DFT results

Task: estimate the r2SCAN result for the Pt-Ga compound Pt₅Ga₃ (space group Pbam, orthorhombic).
Answer: energy above hull 21 meV/atom, cohesive energy 5.21 eV/atom, states at Fermi level 0.29 per eV per atom, unenhanced Sommerfeld coefficient 5.52 mJ/(mol K²), density 16.52 g/cm³ and formation energy with spin-orbit coupling -0.549 eV/atom

Q: What does r2SCAN give for Ti2FeIr2CuAl2 (space group P-4m2)?
A: The energy above hull is 2 meV/atom, the cohesive energy is 5.68 eV/atom, the states at Fermi level is 0.47 per eV per atom, the unenhanced Sommerfeld coefficient is 8.88 mJ/(mol K²), the density is 9.91 g/cm³ and the formation energy with spin-orbit coupling is -0.751 eV/atom.

Task: estimate the r2SCAN result for Mg₃Ir₃Si₈ (magnesium iridium silicide) (space group F4̄3m, cubic).
Answer: energy above hull 3 meV/atom, cohesive energy 5.04 eV/atom, states at Fermi level 0.41 per eV per atom, unenhanced Sommerfeld coefficient 13.4 mJ/(mol K²), density 6.39 g/cm³ and formation energy with spin-orbit coupling -0.479 eV/atom

Q: What does r2SCAN give for MgTiAu4 (space group Cmmm)?
A: The energy above hull is 0.0 meV/atom, the cohesive energy is 3.86 eV/atom, the states at Fermi level is 0.36 per eV per atom, the unenhanced Sommerfeld coefficient is 5.04 mJ/(mol K²), the density is 13.98 g/cm³ and the formation energy with spin-orbit coupling is -0.534 eV/atom.

Q: What does r²SCAN+rVV10 give for Sr₆P₃F (space group Cmc2₁, orthorhombic)?
A: The energy above hull is 103 meV/atom, the cohesive energy is 3.83 eV/atom, the states at Fermi level is 0.33 per eV per atom, the unenhanced Sommerfeld coefficient is 7.7 mJ/(mol K²) and the density is 3.40 g/cm³.

Task: estimate the r2SCAN result for PrVGe₃ (praseodymium vanadium germanide) (space group P6₃/mmc, hexagonal).
Answer: energy above hull 0.0 meV/atom, states at Fermi level 0.14 per eV per atom, unenhanced Sommerfeld coefficient 1.65 mJ/(mol K²), density 7.00 g/cm³ and net moment without 4f moments 0.00 μB per formula unit

Q: What does r²SCAN+U+rVV10 give for NaW2O2Br6 (space group Imm2)?
A: The energy above hull is 16 meV/atom, the states at Fermi level is 0.10 per eV per atom, the unenhanced Sommerfeld coefficient is 2.5 mJ/(mol K²), the density is 5.61 g/cm³ and the states at Fermi level with spin-orbit coupling is 0.10 per eV per atom.

Q: What does r2SCAN give for MgTi₂C (magnesium titanium carbide) (space group R3̄m, rhombohedral)?
A: The energy above hull is 16 meV/atom, the cohesive energy is 5.22 eV/atom, the states at Fermi level is 0.55 per eV per atom, the unenhanced Sommerfeld coefficient is 5.16 mJ/(mol K²) and the density is 3.57 g/cm³.

Task: estimate the r2SCAN result for Sc6Si2PSe3 (space group C2/m).
Answer: energy above hull 30 meV/atom, cohesive energy 5.21 eV/atom, states at Fermi level 0.21 per eV per atom, unenhanced Sommerfeld coefficient 5.9 mJ/(mol K²) and density 4.05 g/cm³

Task: estimate the r2SCAN result for the Ba-Rh-Ga compound Ba₃RhGa₃ (space group C2/m, monoclinic).
Answer: energy above hull 85 meV/atom, cohesive energy 3.34 eV/atom, states at Fermi level 0.64 per eV per atom, unenhanced Sommerfeld coefficient 10.50 mJ/(mol K²) and density 5.60 g/cm³

Task: estimate the r²SCAN+U+rVV10 result for KCrBrCl₂ (space group P4/mmm, tetragonal).
Answer: energy above hull 38 meV/atom, states at Fermi level 0.16 per eV per atom, unenhanced Sommerfeld coefficient 1.90 mJ/(mol K²) and density 3.17 g/cm³

Q: What does r2SCAN give for Sr3Pt3Zn2 (space group Cmcm)?
A: The energy above hull is 31 meV/atom, the cohesive energy is 3.96 eV/atom, the states at Fermi level is 0.35 per eV per atom, the unenhanced Sommerfeld coefficient is 6.56 mJ/(mol K²), the density is 8.79 g/cm³ and the formation energy with spin-orbit coupling is -0.744 eV/atom.

Q: What does r2SCAN give for Sc6RuZn3 (space group P21/m)?
A: The energy above hull is 32 meV/atom, the cohesive energy is 3.86 eV/atom, the states at Fermi level is 0.41 per eV per atom, the unenhanced Sommerfeld coefficient is 9.6 mJ/(mol K²) and the density is 4.90 g/cm³.

Task: estimate the r2SCAN result for the Sc-In-Sn compound ScInSn₂ (space group P4/mmm, tetragonal).
Answer: energy above hull 83 meV/atom, cohesive energy 3.52 eV/atom, states at Fermi level 0.44 per eV per atom, unenhanced Sommerfeld coefficient 4.12 mJ/(mol K²), density 6.93 g/cm³ and formation energy with spin-orbit coupling -0.285 eV/atom

Q: What does r2SCAN give for the Ag-Au-In compound Ag₄Au₃In (space group Immm, orthorhombic)?
A: The energy above hull is 14 meV/atom, the cohesive energy is 3.12 eV/atom, the states at Fermi level is 0.24 per eV per atom, the unenhanced Sommerfeld coefficient is 4.56 mJ/(mol K²), the density is 13.22 g/cm³ and the formation energy with spin-orbit coupling is -0.104 eV/atom.

Task: estimate the r2SCAN result for Sc2Ag3Au (space group P4mm).
Answer: energy above hull 0.0 meV/atom, cohesive energy 3.80 eV/atom, states at Fermi level 0.34 per eV per atom, unenhanced Sommerfeld coefficient 4.86 mJ/(mol K²), density 9.14 g/cm³ and formation energy with spin-orbit coupling -0.466 eV/atom

Task: estimate the r2SCAN result for Ti2Ru5SiB2 (space group P4/mbm).
Answer: energy above hull 0.0 meV/atom, cohesive energy 6.53 eV/atom, states at Fermi level 0.44 per eV per atom, unenhanced Sommerfeld coefficient 10.3 mJ/(mol K²) and density 8.86 g/cm³

Q: What does r2SCAN give for Y2AgSn3 (space group Fmmm)?
A: The energy above hull is 185 meV/atom, the cohesive energy is 3.95 eV/atom, the states at Fermi level is 0.37 per eV per atom, the unenhanced Sommerfeld coefficient is 5.28 mJ/(mol K²), the density is 7.15 g/cm³ and the formation energy with spin-orbit coupling is -0.469 eV/atom.

Task: estimate the r2SCAN result for ScHfZr₄Ge₄ (scandium hafnium zirconium germanide) (space group P4/m, tetragonal).
Answer: energy above hull 18 meV/atom, cohesive energy 5.73 eV/atom, states at Fermi level 0.64 per eV per atom, unenhanced Sommerfeld coefficient 15.0 mJ/(mol K²), density 7.52 g/cm³ and formation energy with spin-orbit coupling -0.867 eV/atom

Task: estimate the r2SCAN result for the Pd-Cu-Ag compound Pd₈Cu₂Ag (space group C2/m, monoclinic).
Answer: energy above hull 15 meV/atom, cohesive energy 3.99 eV/atom, states at Fermi level 1.11 per eV per atom, unenhanced Sommerfeld coefficient 28.6 mJ/(mol K²) and density 11.27 g/cm³

Q: What does r2SCAN give for the La-Co-In compound La₅CoIn₂ (space group Pbam, orthorhombic)?
A: The energy above hull is 45 meV/atom, the cohesive energy is 4.01 eV/atom, the states at Fermi level is 0.88 per eV per atom, the unenhanced Sommerfeld coefficient is 16.64 mJ/(mol K²) and the density is 6.45 g/cm³.

Task: estimate the r2SCAN result for Cu₁₂As₄S₁₃ (space group I4̄3m, cubic).
Answer: energy above hull 15 meV/atom, cohesive energy 3.62 eV/atom, states at Fermi level 0.60 per eV per atom, unenhanced Sommerfeld coefficient 40.9 mJ/(mol K²) and density 4.70 g/cm³
In the lab, it shows a density of 4.641 g/cm³ (tennantite, 299 K, X-ray cell volume).

Task: estimate the r2SCAN result for Ta4InGeC2 (space group P-6m2).
Answer: energy above hull 46 meV/atom, cohesive energy 7.16 eV/atom, states at Fermi level 0.36 per eV per atom, unenhanced Sommerfeld coefficient 6.80 mJ/(mol K²), density 13.08 g/cm³ and formation energy with spin-orbit coupling -0.494 eV/atom

Task: estimate the r2SCAN result for NaSr2WO6 (space group P21/c).
Answer: energy above hull 81 meV/atom, cohesive energy 5.53 eV/atom, states at Fermi level 0.15 per eV per atom, unenhanced Sommerfeld coefficient 3.6 mJ/(mol K²), density 5.71 g/cm³ and formation energy with spin-orbit coupling -2.555 eV/atom

Q: What does r2SCAN give for Zr₅Si₃ (zirconium silicide) (space group I4/mcm, tetragonal)?
A: The energy above hull is 55 meV/atom, the cohesive energy is 6.14 eV/atom, the states at Fermi level is 0.81 per eV per atom, the unenhanced Sommerfeld coefficient is 15.20 mJ/(mol K²) and the density is 5.87 g/cm³.
Measurements on Zr5Si3 (P63/mcm) find a Sommerfeld coefficient of 23.36 mJ/(mol K²) (low-temperature specific heat) and a density of 5.9 g/cm³.

Task: estimate the r2SCAN result for the Mo-Co-Ir compound Mo₂Co₅Ir (space group Amm2, orthorhombic).
Answer: energy above hull 107 meV/atom, cohesive energy 5.23 eV/atom, states at Fermi level 0.58 per eV per atom, unenhanced Sommerfeld coefficient 10.88 mJ/(mol K²), density 11.63 g/cm³ and formation energy with spin-orbit coupling 0.020 eV/atom

Task: estimate the r2SCAN result for Ca₃Si₂N₂ (space group P2₁/m, monoclinic).
Answer: energy above hull 87 meV/atom, cohesive energy 4.57 eV/atom, states at Fermi level 0.14 per eV per atom, unenhanced Sommerfeld coefficient 2.24 mJ/(mol K²) and density 2.62 g/cm³

Task: estimate the r2SCAN result for the Mn-Ru compound MnRu₃ (space group Imm2, orthorhombic).
Answer: energy above hull 36 meV/atom, cohesive energy 5.55 eV/atom, states at Fermi level 0.78 per eV per atom, unenhanced Sommerfeld coefficient 7.32 mJ/(mol K²) and density 11.09 g/cm³

Q: What does r2SCAN give for Cr₂ZrS₄ (chromium zirconium sulfide) (space group C2/m, monoclinic)?
A: The energy above hull is 47 meV/atom, the cohesive energy is 4.76 eV/atom, the states at Fermi level is 0.43 per eV per atom, the unenhanced Sommerfeld coefficient is 7.07 mJ/(mol K²) and the density is 4.13 g/cm³.

Q: What does r2SCAN give for LiSc₃Pa₃S₈ (lithium scandium protactinium sulfide) (space group R3̄m, rhombohedral)?
A: The energy above hull is 34 meV/atom, the cohesive energy is 5.71 eV/atom, the states at Fermi level is 0.23 per eV per atom, the unenhanced Sommerfeld coefficient is 8.2 mJ/(mol K²), the density is 5.90 g/cm³ and the formation energy with spin-orbit coupling is -1.950 eV/atom.

Q: What does r2SCAN give for the Y-Sc-Sn compound Y₂Sc₃Sn₂ (space group C2/m, monoclinic)?
A: The energy above hull is 87 meV/atom, the cohesive energy is 4.40 eV/atom, the states at Fermi level is 0.62 per eV per atom, the unenhanced Sommerfeld coefficient is 10.22 mJ/(mol K²), the density is 4.86 g/cm³ and the formation energy with spin-orbit coupling is -0.567 eV/atom.

Task: estimate the r2SCAN result for the Ta-Fe-Pt compound TaFe₄Pt (space group F4̄3m, cubic).
Answer: energy above hull 28 meV/atom, cohesive energy 5.59 eV/atom, states at Fermi level 0.33 per eV per atom, unenhanced Sommerfeld coefficient 4.62 mJ/(mol K²), density 12.75 g/cm³ and formation energy with spin-orbit coupling -0.202 eV/atom